## Li$_{7}$Rh in P2$_{1}$/m, No. 11
DFT (r2SCAN) results
volume of the unit cell: 265.1 Å³
number of formula units Z: 2
volume per atom: 16.57 Å³

## NbCo3 in R-3m
MACE-MPA-0 (machine-learned potential) results
volume of the unit cell (hexagonal axes): 439.2 Å³
number of formula units Z: 9

## NH$_{4}$OF$_{5}$ in C2, No. 5
DFT (r2SCAN) results
volume of the unit cell (Z = 2): 249.0 Å³

## SrCaNCl in P$\bar{6}$m2, No. 187
DFT (PBEsol) results
volume of the unit cell (8 atoms): 163.1 Å³